| Formula | Symmetry | Functional | Result |
|---|---|---|---|
| IrCo₂Ti₆ | Immm | r2SCAN | energy above the hull (EAH) 76 meV atom⁻¹; cohesive energy per atom 5.34 eV per atom; DOS at the Fermi level 0.93 per eV per atom; bare linear specific-heat coefficient γ_b 19.80 mJ/(mol K²); ρ_calc 7.30 g/cc; formation energy with SOC -0.379 eV per atom |
| Al₆IrCo₅ | Cmmm | r2SCAN | energy above the hull (EAH) 12 meV atom⁻¹; cohesive energy per atom 4.98 eV per atom; DOS at the Fermi level 0.17 per eV per atom; bare linear specific-heat coefficient γ_b 4.7 mJ/(mol K²); ρ_calc 7.60 g/cc; formation energy with SOC -0.615 eV per atom |
| TiCrSe₃ | P2₁/m | r2SCAN | energy above the hull (EAH) 3 meV atom⁻¹; cohesive energy per atom 4.25 eV per atom; DOS at the Fermi level 0.20 per eV per atom; bare linear specific-heat coefficient γ_b 2.35 mJ/(mol K²); ρ_calc 5.37 g/cc |
| Al₄Au₂Pd₃ | C2/m | r2SCAN | energy above the hull (EAH) 99 meV atom⁻¹; cohesive energy per atom 4.35 eV per atom; DOS at the Fermi level 0.23 per eV per atom; bare linear specific-heat coefficient γ_b 4.86 mJ/(mol K²); ρ_calc 10.09 g/cc; formation energy with SOC -0.636 eV per atom |